Calculated properties

Task: estimate the HSE06 hybrid DFT result for Cl2 F1 Rb1 [P4/mmm].
Answer: minimum optical phonon frequency ω_min at the Γ point (imaginary modes negative) 57.89 cm-1

Q: What does PET-MAD-S 1.6 (machine-learned potential) give for Al2 Ti3 W1 [P-3m1]?
A: The c44 is 56.67 GPa, the ν_VRH is 0.303, the longitudinal wave speed c_L in a polycrystal is 5.790 km/s, the S-wave velocity of the polycrystalline material is 3.076 km/s and the Debye temperature derived from elastic moduli is 407.0 K.